trigonal TaRu₃N₄ (P3̄m1); RPBE; total magnetic moment per formula unit: 0.00 μB
orthorhombic AgInSnS₄ (Imma); r²SCAN; total magnetic moment: 0.00 μB per formula unit
monoclinic Y₂TiNb₃N₈ (Cm); r²SCAN; magnetic moment per formula unit: 0.00 μB
trigonal Li₂TcCl₆ (P3̄1m); r²SCAN; total magnetic moment: 0.00 μB per formula unit